Computed values

* tausonite (SrTiO3), +1.5% shear, axes [001] and [110]: LAK strong-absorption onset (α = 10 μm⁻¹) 3.215 eV, optical reflectivity at a wavelength of 589 nm 17.90 %, n(589 nm) 2.467, k (589 nm) 0.000, n(193 nm) 1.641, k (193 nm) 0.761; vs lab value: unstrained SrTiO3 (cubic, Pm-3m): refractive index 2.409 (at 589 nm, synthetic)
* Mn2Co2Ni2SnGe (space group R-3m, #166): r²SCAN ΔHf -0.24 eV/atom
* La2Pd4AgP3 (space group P-4m2, #115): r²SCAN reflectance at a wavelength of 450 nm 43 %, reflectance at a wavelength of 550 nm 40 %, reflectance at a wavelength of 633 nm 43 %, reflectance at a wavelength of 650 nm 44 %
* SnP4O12 (space group C2/c): r²SCAN ΔHf -2.17 eV/atom
* Hf2TiIn (space group P4/mmm, #123): r²SCAN N(EF) 0.72 per eV per atom
* CaNb2O6 (space group C2/m, #12): r²SCAN C11 161 GPa, C12 81.8 GPa, C13 73.2 GPa, C22 253 GPa, C23 52.9 GPa, C33 130 GPa
* Se2F (space group P1, #1): r²SCAN+rVV10 shifted to the HSE06 gap calculated absorption onset relative to the band gap 0.03 eV, direct absorption onset at α = 10 μm⁻¹ 2.08 eV, ideal solar conversion efficiency of a 0.5 micron thick PV cell without phonon-assisted absorption 24.7 %
* Nb3N2 (space group P63/mmc): r²SCAN+rVV10 ΔHf -1.07 eV/atom
* Pu2OCl3 (space group C2/m): r²SCAN+U energy above hull (E_hull) 15 meV atom⁻¹, density ρ 6.93 g/cm3
* CsCm2Ti2NbO10 (space group Cm): HSE calculated minimum direct band gap 3.13 eV, calculated Eg^SOC 2.86 eV
* Sc8RhIn3 (space group P6_3mc, #186): r²SCAN imaginary part of the interband dielectric function at 0.5 eV 54, imaginary part of the interband dielectric function at 0.75 eV 37, imaginary part of the interband dielectric function at 1 eV 32, imaginary part of the interband dielectric function at 1.25 eV 39, imaginary part of the interband dielectric function at 1.5 eV 27, imaginary part of the interband dielectric function at 2 eV 19
* AcCrSbO6 (space group Cc): r²SCAN+U antiferromagnetic transition temperature 6.2 K, MFA critical temperature Tc 9.9 K, paramagnetic Curie temperature θp -2.6 K, magnon bandwidth 3.3 meV, highest magnon speed 1.2 km s⁻¹, minimum magnon velocity v_min 0.65 km s⁻¹
* CaInF5 (space group C2/c): r²SCAN total magnetic moment per atom 0.00 Bohr magnetons per atom
* Li2InGaSe4 (space group I-4, #82), at 1.5 GPa: GGA-PBEsol lowest zone-centre optic mode frequency (negative when imaginary) 57.65 cm^-1, average high-frequency dielectric constant 6.103, static refractive index n(0) averaged over directions 2.470, signed birefringence (nε − nω) 0.080
* SrCuN (space group Pnma, #62): r²SCAN C44 48.6 GPa, C55 39.9 GPa, C66 38.5 GPa
* CmHI2 (space group R3m, #160): r²SCAN+rVV10 total magnetization 0.00 μB per formula unit